We ran DFT (r2SCAN) on tetragonal Y5Ga2Sb (I4/mcm) and found that its electron population outside the atomic regions per formula unit is 0.26.

When Zr2B (R3m) is calculated with DFT (r2SCAN), the electron population outside the atomic regions per formula unit is 0.05.

We ran DFT (r2SCAN) on Y2C (Fd-3m) and found that its electron population outside the atomic regions per formula unit is 0.32.